Ga2SSe2 (space group Cc) by r2SCAN → lowest optical phonon at the zone centre (negative if imaginary) 61.41 cm⁻¹
TlAc2PuO8 (thallium actinium plutonium oxide) (space group P2/m) by r2SCAN → energy above hull 47 meV/atom, cohesive energy 5.53 eV/atom, density 8.85 g/cm³, formation energy with spin-orbit coupling -2.650 eV/atom
Cr23C6 (space group Fm-3m) by r2SCAN → rms displacement along one axis at 298 K (Cr) 0.060 Å, rms displacement along one axis at 298 K (C) 0.068 Å
intermetallic HfZrAu (space group I4mm) by r2SCAN → states at Fermi level with spin-orbit coupling 0.37 per eV per atom
intermetallic Ho2Cu2In (space group P4/mbm) by r2SCAN → compliances at 0 K (S11 + S12) 9.36 1/TPa, compliances at 0 K (S13) -5.57 1/TPa, compliances at 0 K (S33) 16.2 1/TPa
Rh4ZnSi2 (rhodium zinc silicide) (space group I4/mmm) by r2SCAN → resistivity at 300 K 14 μΩ cm
U2H2IBr3 (space group P3m1) by r2SCAN+rVV10 → field gradient Vzz (I) 9.79 ×10²¹ V/m², field gradient's asymmetry (I) 0.00, quadrupole coupling size (I) 163 MHz, highest NQR line (I) 48.9 MHz
KAgHgSe2 (potassium silver mercury selenide) (space group C2/m) by r2SCAN+rVV10 → energy above hull 37 meV/atom, cohesive energy 2.63 eV/atom, density 6.08 g/cm³, formation energy with spin-orbit coupling -0.587 eV/atom
rhombohedral B4C (space group R-3m), (0001) surface, ending in half a plane of C over 3 B, from the bulk band edges by r2SCAN → surface ionization energy 6.2 eV
IrBiS (space group P213) by M06-HF → calculated band gap 5.7 eV
(001) AgGeTaO5 surface (space group C2/c), half a layer of AgGeO termination above O by r2SCAN → filled surface states above valence top 0.25 eV, tensile surface stress averaged over directions 0.0 N/m
TiV2B2 (titanium vanadium boride) (space group P4/mbm) by r2SCAN → states at the Fermi level per eV per atom of its element (Ti 3d) 0.77, states at the Fermi level per eV per atom of its element (V 3d) 1.03, states at the Fermi level per eV per atom of its element (B 2p) 0.12